DFT results

At the a learned potential, on a structure that the potential relaxed and DFT didn't level, Sc3Zr2TiC4 [C2/m, No. 12] shows a V_MLIP (MLIP-relaxed geometry, not DFT-relaxed) of 14.84 A^3/atom, an E_f (MLIP energy and geometry, not DFT-relaxed) of -0.715 eV/atom and a machine-learned force field energy above the hull of competing phases (MLFF-optimised geometry, not optimised by DFT) of 73 meV/atom.
At the a learned potential, on a structure that the potential relaxed and DFT didn't level, ZrNb13N [P4/mmm, No. 123] shows a V_MLIP (MLIP-relaxed geometry, not DFT-relaxed) of 17.18 A^3/atom, an E_f (MLIP energy and geometry, not DFT-relaxed) of -0.239 eV/atom and a machine-learned force field energy above the hull of competing phases (MLFF-optimised geometry, not optimised by DFT) of 15 meV/atom.
According to a learned potential, on a structure that the potential relaxed and DFT didn't, La4Ga3Si3BrF [R3m, No. 160] has a V_MLIP (MLIP-relaxed geometry, not DFT-relaxed) of 22.81 A^3/atom, an E_f (MLIP energy and geometry, not DFT-relaxed) of -1.294 eV/atom and a machine-learned force field energy above the hull of competing phases (MLFF-optimised geometry, not optimised by DFT) of 83 meV/atom.
According to a learned potential, on a structure that the potential relaxed and DFT didn't, Nb2PdSn2 [P4/mbm] has a V_MLIP (MLIP-relaxed geometry, not DFT-relaxed) of 19.07 A^3/atom, an E_f (MLIP energy and geometry, not DFT-relaxed) of -0.051 eV/atom and a machine-learned force field energy above the hull of competing phases (MLFF-optimised geometry, not optimised by DFT) of 348 meV/atom.